r2SCAN+rVV10 run on orthorhombic thallium iodide (001) on zinc-blende beryllium telluride (110) finished: W_sep = 0.375 J/m², shortest film–substrate distance = 2.48 angstrom, interfacial dipole shift = -1.06 eV